DFT results

formula; symmetry; method; result
ZrCoGe3; Pbcm; r2SCAN meta-GGA; cell volume V (Z = 4) 324.8 Å³
YNiIr2B2; Cmmm; r2SCAN meta-GGA; "cell volume V 150.8 Å³; number of formula units Z 2; volume per atom 12.57 Å³"